First-principles data

iron gallium iodide (FeGaI₆) in Cm / r2SCAN+D3(BJ) / formation energy: -0.69 eV per atom
yttrium cobalt nickel selenide (Y₂CoNiSe₆) in R3̄ / PBEsol / bulk modulus: 96 GPa
rubidium tetrabromoaurate(III) in P2₁/c, Au interstitial, in equilibrium with the phases into which the crystal would decompose / r2SCAN+rVV10 with HSE06 band edges (remark: further charges may be stable) / formation energy with Fermi level at valence band top (charge +3): 0.06 eV / formation energy with Fermi level at valence band top (charge +2): -0.44 eV / formation energy with Fermi level at valence band top (charge +1): -0.38 eV / formation energy with Fermi level at valence band top (charge -1): 3.46 eV
manganese(II) chromate in Cmcm, at 600 K / r2SCAN+U / lattice thermal conductivity (a): 4.1 W/(m K) / lattice thermal conductivity (b): 2.7 W/(m K) / lattice thermal conductivity (c): 2.9 W/(m K)
magnesium silver molybdenum selenide (MgAg₂MoSe₄) in I4̄ / HSE06 (remark: not the ground state) / calculated band gap: 1.41 eV
ZnGa6Al2 in P-6m2 / r2SCAN / volume: 17.1 Å³ per atom
potassium lanthanum uranium sulfide (K₄La₃US₈) in R3̄m / r2SCAN+rVV10 / energy above hull: 4 meV/atom / cohesive energy: 5.03 eV/atom / density: 3.92 g/cm³ / formation energy with spin-orbit coupling: -2.088 eV/atom
indium gallium aluminum phosphide (InGa₃Al₃P₇) in R3m / TM / calculated smallest direct gap: 1.518 eV
potassium cobalt hydride (K₂CoH₅) in P4/mmm / r2SCAN shifted to the HSE06 gap / refractive index at long wavelengths: 1.68 / electronic permittivity: 2.83 / refractive index at 589 nm: 1.72 / birefringence at long wavelengths: 0.046 / birefringence at 589 nm: 0.057 / Abbe number: 27
La-Rh-Zn compound LaRh₃Zn₂ in P6/mmm / r2SCAN / bulk modulus: 146 GPa
Sr₄Al₆O₁₂Se in I4̄3m, positive charge carriers (holes) / HSE06 + SOC (remark: The holes are so heavy that they may hop rather than move in bands, which the calculation assumes) / highest power factor over relaxation time (300 K): 2.3 ×10¹⁰ W/(m K² s) / highest power factor over relaxation time (600 K): 1.3 ×10¹⁰ W/(m K² s) / highest power factor over relaxation time (900 K): 0.91 ×10¹⁰ W/(m K² s)
Pb4Hg4S7Se in P3m1 / r2SCAN / formation energy: -0.32 eV per atom